At the strained cells' stresses (r2SCAN+rVV10) level, platinum(IV) sulfide [P-3m1] shows a longitudinal modulus M passed to AMSET of 97 GPa.

According to r2SCAN+rVV10, ErMg(110)/Te(10-10) has a shortest nearest-neighbor distance across the interface of 2.70 Å and an interface dipole potential step ΔV of -0.92 eV.

At the r²SCAN level, CaLaMg4Ir2 [Amm2] shows an unsigned quadrupole coupling constant (QCC) of La of 41.8 MHz and a highest NQR transition frequency for La of 8.86 MHz.

At the r²SCAN level, a dilute P solute in Fe6Ge5 [C2/m] (remark: it replaces Ge) shows a ΔH_sol at saturation of 0.31 eV and a solute misfit volume of -2.6 Å³ per solute atom.

According to r²SCAN, AgBHf [Cmcm] has a ΔEf of -0.53 eV per atom.

At the r2SCAN+rVV10 with HSE06 band edges level, hydrogen at an interstitial site (H_i) in SbSe2 [C2/m] (in the growth that favours it most) shows a midgap formation energy of 1.15 eV.

According to r²SCAN, a neutral sulfur vacancy (Vac_S) in sulvanite Cu3S4V (S-rich) has an E_f (unrelaxed) of 3.87 eV and a change in total magnetization of 0.0 Bohr magnetons.

At the r2SCAN shifted to the HSE06 gap level, F8KLi2Sn [P-1] shows a n(0) of 1.42, an electronic part of the relative permittivity (εel) of 2.00, a real part of the complex refractive index at 589 nm of 1.43, a long-wavelength birefringence of 0.131, a Δn(589 nm) of 0.153 and an Abbe value of 42.

According to r2SCAN+rVV10, Zn2PN3 [Cmc21] has a mean atomic volume of 10.4 Å³/atom.

According to r2SCAN with HSE06 band edges, K on Cs's site in Cs2I4O11 [P21/c] (site 4e at 0.37 0.25 0.43) has a 0–0 transition energy for hole capture starting from charge state -2 of 2.71 eV, a Franck-Condon shift dFC for capture of a hole by a center of charge -2 of 1.14 eV, a ⟨ħω⟩ (h⁺ capture, initial q = -2) of 39 meV, a classical hole capture barrier from the configuration coordinate diagram (initial charge -2) of 0.54 eV, a PL band maximum ħω_max for radiative capture of a VBM hole in charge state -2 of 1.57 eV and a luminescence band width at 300 K for capture of a hole by the defect with charge -2 of 0.62 eV.

At the r²SCAN level, K2SrNb6Cl18 [R-3] (at 300 K) shows a 50% quantile of the κL-weighted phonon frequency distribution of 27 cm-1 and a 90% quantile of the κL-weighted phonon frequency distribution of 44 cm-1.

At the r²SCAN level, Au2CaZn10 [Fmmm] shows a reflectivity for light of wavelength 450 nm of 66 %, a reflectivity for light of wavelength 550 nm of 72 %, a reflectivity for light of wavelength 633 nm of 76 % and a reflectivity for light of wavelength 650 nm of 76 %.

According to r2SCAN+U, O20VZr9 [P1] has an electron effective mass m* of 22.00 m_e.

At the r2SCAN+rVV10 and r2SCAN level, arsenic(III) selenide [Pnma] shows a frequency of the strongest IR mode of 92 cm-1, an integrated intensity of the strongest infrared absorption band of 770 km/mol, a sum of infrared (IR) band intensities of 2332 km/mol and a highest polar LO phonon frequency of 281 cm-1.

According to r²SCAN, Al3BP4 [Amm2] has a minimum optical phonon frequency ω_min at the Γ point (imaginary modes negative) of 111.4 cm-1, an isotropic average of the lattice thermal conductivity tensor at 300 K of 38.76 W/m-K and a mean phonon thermal conductivity κph at 300 K, excluding phonon-isotope scattering of 38.88 W/m-K.

At the r2SCAN+rVV10 level, PtSnS3 [Pnma] shows a real part of the relative permittivity at 633 nm of 15 and an optical dielectric constant (imaginary part, 633 nm) of 9.6.